DFT results

Within DFT-PBEsol, Al5NAs4 (Imm2, No. 44) is found to have a formation energy of -0.48 eV per atom.
Within SCAN+rVV10, a (100) slab of scandium telluride (ScTe4) (≈13 Å thick, Te → S substitution at the outermost Te sites) is found to have a WF of 5.55 eV.
Within r2SCAN+U, bismuth iron aluminum oxide (Bi2FeAlO6) (Pc, No. 7) is found to have a maximum local magnetic moment of 3.89 μB, a spontaneous magnetization of 0.00 T and a magnetic energy difference ΔE = E_other − EFM (lowest-energy other order) of -165.3 meV per magnetic atom.
Within DFT (r2SCAN), Pb4CdZnSr4O2S12 (P-4, No. 81) is found to have a C33 of 77.43 GPa, a C44 of 15.07 GPa, a VRH Poisson's ratio of 0.307, a longitudinal sound velocity vl (polycrystalline) of 3.730 km s⁻¹, a S-wave velocity of the polycrystalline material of 1.968 km s⁻¹ and a ΘD (elastic) of 220.1 K.
monolayer PtTe2 on Pt(110) was studied in r2SCAN+rVV10 (remark: the sheet didn't stay whole), where its Wad (unrelaxed) equals 2.20 J/m2, its interlayer spacing at the contact equals 2.11 angstrom, its contact work function equals 5.41 eV and its vacuum level change (sheet-covered minus bare surface) equals -0.666 eV.
orthorhombic antiperovskite Ba3GeO was studied in r2SCAN+rVV10, where its √⟨u_a²⟩ of O at 298 K equals 0.112 angstrom, its O rms displacement from equilibrium along b, ⟨u_b²⟩^(1/2), at 298 K equals 0.114 angstrom and its rms thermal displacement of O atoms parallel to c at 298 K equals 0.114 angstrom.
Within DFT (r2SCAN), copper tin oxide (Cu6SnO8) (Fm-3m, No. 225) (at 3 gigapascals) is found to have a mean atomic volume of 12.5 A^3/atom.
Within r2SCAN+rVV10 with HSE06 band edges, a vacant Nb site in copper niobium vanadium telluride (Cu6NbVTe8) (P-42m, No. 111) (remark: further charges may be stable) is found to have a donor level (+1/0) above Ev of 0.27 eV, a donor level (+1/0) below Ec of 1.08 eV, an acceptor level (0/-1) above Ev of 0.63 eV, an acceptor level (0/-1) below Ec of 0.72 eV, a double acceptor level (-1/-2) above Ev of 0.98 eV and a double acceptor level (-1/-2) below Ec of 0.37 eV.
Within DFT (r2SCAN), intermetallic BaMg4Au (Pmma, No. 51) is found to have a lightness (L*) of 85, a colour parameter a* of 0.00, a CIELAB b* of 2 and a C* (CIELAB color) of 2.
AgNdSrSe2S (Cmcm, No. 63) was studied in r2SCAN+rVV10, where its electron DOS effective mass equals 0.72 mₑ, its effective density of states for electrons at T = 300 K equals 1.5e+19 per cm³, its CB1–CB2 separation equals 0.24 eV, its hole effective mass equals 0.83 mₑ, its hole DOS effective mass equals 0.92 mₑ and its Nv at 300 K equals 2.2e+19 per cm³.
Within OFR2, VMn2 (I4/mmm) is found to have a formation energy of -0.12 eV per atom.
intermetallic Ir7Ga (Fm-3m, No. 225) was studied in hybrid DFT (HSE06), where its DOS within ~0.2 eV of EF equals 0.664 states/eV per atom.